First-principles data

compound; space group; theory; result
MoTaSi2; R-3m; DFT (PBEsol); "cell volume V (hexagonal axes, Z = 3) 191.6 Å³; volume per atom 15.97 Å³"
HfV2InC; P4/mmm; r2SCAN+SOC; "cell volume V 74.47 Å³; number of atoms in the cell 5"